First-principles data

r2SCAN+U, with HSE06's ε∞ gives NiWO4 (P2/c) a top of the phonon spectrum at Γ with the LO–TO correction applied of 902 cm^-1 and a maximum principal refractive index n_max of 2.30.
DFT (r2SCAN) gives La12Pd5In (Immm) a La 5d PDOS at E_F (states/eV/La atom) of 0.99, a La 4f PDOS at E_F (states/eV/La atom) of 0.10, a Pd 4d PDOS at E_F (states/eV/Pd atom) of 0.11, an In 5s PDOS at E_F (states/eV/In atom) of 0.024 and an In 5p PDOS at E_F (states/eV/In atom) of 0.44.
DFT (r2SCAN) gives NbNi7Pt4 (P-1) a density of states at the Fermi level of 0.86 per eV per atom.
r2SCAN with HSE06 band edges gives As on Se's site in pyrite-type MgSe2 (Pa-3) (in the growth that favours it most) a midgap formation energy of 1.69 eV.